1. InZn₂AgSe₄ in I4̄2m: r2SCAN, with polar phonons by Feynman's polaron mass of the electrons' large polaron 0.104 mₑ
2. BaAg2S2 in P-3m1: r2SCAN+rVV10, with polar phonons by Feynman's polaron mass of the electrons' large polaron 0.241 mₑ, mass of the holes' large polaron 0.935 mₑ
3. Zn2P2S6 in C2/m: r2SCAN+rVV10, with polar phonons by Feynman's polaron mass of the electrons' large polaron 0.395 mₑ